Computed values

La3WN5 (I4/mcm, #140)
functional: r²SCAN shifted to the HSE06 gap
computed absorption onset energy minus bandgap: 0.69 eV
photon energy hν at the 10 per micron onset of direct absorption: 2.90 eV
direct optical absorption coefficient α at λ = 589 nm: 0.19 per μm
ideal solar conversion efficiency of a 0.5 micron thick PV cell without phonon-assisted absorption: 13.9 %

Ag2NpI8 (C2/m)
functional: r²SCAN+rVV10
m*_DOS,h: 3.2 m_0
effective density of states in the valence band at room temperature: 1.4e+20 per cm³
ΔE to next VB (same spin): 0.00 eV